AM05+U run on CdBe3S2Te2 [Pm] finished: calculated electronic band gap = 1.42 eV
r²SCAN run on Ni6GaB2 [Immm] finished: interband imaginary permittivity ε″ at 3 eV = 9.4, interband imaginary permittivity ε″ at 5 eV = 7.5
r²SCAN run on LaY3N4 [P2/c] finished: shear elastic modulus = 106 GPa, Young's modulus E = 259 GPa, negative ratio of transverse to axial strain = 0.22, crystal density = 6.12 g cm⁻³, bulk modulus under hydrostatic loading = 157 GPa, universal anisotropy index A^U = 0.00
r2SCAN+rVV10 run on Rb2CuAuS2 [C2/m] finished: volume per atom = 30.6 Å^3/atom
r2SCAN+rVV10 run on Mg6Be24Se25S5 [Pm], (001) surface finished: surface energy σ = 0.63 J m⁻²
LDA run on GdRh2Si2 [I4/mmm] finished: E_form = -1.18 eV/atom
r2SCAN+rVV10 run on In2Se2S [I41md] finished: stiffness matrix element C11 = 49.5 GPa, stiffness matrix element C12 = 10.1 GPa, stiffness matrix element C13 = 7.8 GPa, stiffness matrix element C33 = 33.4 GPa, stiffness matrix element C44 = 11.9 GPa, stiffness matrix element C66 = 0.7 GPa
r2SCAN+rVV10 run on monoclinic Nb2Se3(10-1) deposited on monoclinic hafnium tritelluride (001) finished: work of separation = 0.34 J m⁻², shortest film–substrate distance = 3.52 Å, interfacial contact potential = -0.18 eV
r²SCAN run on ScPd7Te2 [I4/mmm] finished: volume-normalized absorption cross section of a small nanosphere in water (400–700 nm) = 16 μm²/μm³, volume-normalized absorption cross section of a small nanosphere in water (700–1350 nm) = 3.7 μm²/μm³
r2SCAN+rVV10 run on Zr3TeBr7 [P3m1] finished: hole effective mass in the ab plane = 8.9 m_e, m*h,∥c = 7.6 m_e
HSE06 + SOC run on Rb2Al2Sb2O7 [P-3m1], p-type transport finished: Seebeck coefficient at 600 K and a carrier concentration of 1e+18 cm⁻³ = 787 μV K⁻¹, Seebeck coefficient at 600 K and a carrier concentration of 1e+19 cm⁻³ = 588 μV K⁻¹, Seebeck coefficient at 600 K and a carrier concentration of 1e+20 cm⁻³ = 390 μV K⁻¹, Seebeck coefficient at 600 K and a carrier concentration of 1e+21 cm⁻³ = 190 μV K⁻¹
r²SCAN run on Sr2Al7 [P-3m1] finished: interband imaginary permittivity ε″ at 3 eV = 15, interband imaginary permittivity ε″ at 5 eV = 3.3